Simulation summary

We ran SevenNet-0 (machine-learned potential) on LaC (#217) and found that its cell volume V is 496.1 Å³ and its number of atoms in the cell is 16.

We ran DFT (LDA) on luzonite-type In0.25Ga0.75P (#215) and found that its volume of the unit cell is 167.6 Å³, its number of atoms in the cell is 8 and its volume per atom is 20.94 Å³.

We ran DFT-r2SCAN on Hf5ZrSi2O16 (#119) and found that its cell volume V is 496.4 Å³ and its number of atoms in the cell is 48.

When Ti2MoZr6N3 (#12) is calculated with DFT-PBEsol, the cell volume (Z = 2) is 393.1 Å³ and the volume per atom is 16.38 Å³.

We ran SevenNet-0 (machine-learned potential) on CuAlOSe (#160) (remark: doubtful: it relaxed to a cell whose proportions differ from the given one's by over 8%) and found that its unit cell volume (hexagonal axes, Z = 3) is 180.4 Å³.

When V2CrMo (P4/mmm) is calculated with MS-B86bl, the cell volume is 53.21 Å³, the number of atoms in the cell is 4 and the volume per atom is 13.30 Å³.

When Au2ThF6 (#72) is calculated with r²SCAN+rVV10, the cell volume (36 atoms) is 659.2 Å³ and the volume per atom is 18.31 Å³.

When Ag8Ni (#139) is calculated with DFT-r2SCAN, the unit cell volume (Z = 2) is 296.7 Å³.